## LaScTa2O8 in I-4, No. 82
PBEsol results
unit cell volume (Z = 2): 293.5 Å³

## AlBP2 in Cm, No. 8
PBE results
unit cell volume: 381.4 Å³
number of formula units Z: 6

## Ru6CuRhAl16 in C2/m, No. 12
r2SCAN results
cell volume V (48 atoms): 660.7 Å³

## Ti29N31 in P4/mmm, No. 123
r2SCAN results
conventional cell volume: 577.2 Å³
number of atoms in the cell: 60

## Sr2ZrO4 in Pbam
r2SCAN results
unit-cell volume: 209.7 Å³
number of formula units Z: 2
volume per atom: 14.98 Å³

## AgGaSO in I2_12_12_1, No. 24
r2SCAN results
volume of the conventional unit cell: 274.3 Å³
number of formula units Z: 4

## AlScIn2N4 in I-4m2
r2SCAN results
unit cell volume: 182.2 Å³
number of formula units Z: 2

## YMn4Si2 in Cmmm, No. 65
r2SCAN results
conventional cell volume: 218.0 Å³
number of formula units Z: 2

## Ba4Cu3O6(CO3) in R3m
r²SCAN+U results
unit cell volume (hexagonal axes): 748.7 Å³
number of atoms in the cell: 51
volume per atom: 14.68 Å³

## MgCdZn2S4 in Amm2
MACE-MPA-0 (machine-learned potential) results
unit-cell volume: 357.3 Å³
number of formula units Z: 2
volume per atom: 22.33 Å³

## NbW in Pm, No. 6
LDA results
cell volume V: 97.31 Å³
number of atoms in the cell: 6

## YScCuIn in F-43m, No. 216
SevenNet-l3i5 (machine-learned potential) results
unit cell volume: 360.5 Å³
number of atoms in the cell: 16

## Mg3Zn2HgS6 in P3m1
B3PW91 results
volume of the conventional unit cell (12 atoms): 268.9 Å³
volume per atom: 22.41 Å³

## Cs2NbBr2I4 in I4/mmm, No. 139
PBEsol results
volume of the conventional unit cell: 694.4 Å³
number of formula units Z: 2

## Ba4SbICl4 in Cm, No. 8
PBEsol0+SOC results
unit cell volume (Z = 2): 746.7 Å³
volume per atom: 37.33 Å³

## CeCrPO in P4/nmm, No. 129
r2SCAN results
unit-cell volume (8 atoms): 130.5 Å³

## VNi2Ag in P4/mmm, No. 123
PET-OMat-S (machine-learned potential) results
unit-cell volume (Z = 1): 52.38 Å³

## LiSn(PO4)(OH) in P-1, No. 2
r2SCAN results
unit cell volume (Z = 2): 214.7 Å³
volume per atom: 11.93 Å³

## KHg2AlS4 in I222, No. 23
r²SCAN+rVV10 results
volume of the unit cell (Z = 2): 402.7 Å³

## FrZr2S4 in P2/m
r²SCAN+rVV10 results
unit-cell volume (Z = 1): 198.9 Å³

## CuHf3N4 in Pm-3m, No. 221
r2SCAN results
cell volume V (8 atoms): 88.92 Å³
volume per atom: 11.11 Å³

## Ce2TiO6 in P-3m1
PBEsol results
volume of the conventional unit cell (9 atoms): 106.0 Å³

## Ba2YCr2F11 in P32
r²SCAN+U results
cell volume V (Z = 3): 703.7 Å³

## WRu3N4 in Pmm2, No. 25
MACE-MPA-0 (machine-learned potential) results
conventional cell volume (8 atoms): 81.18 Å³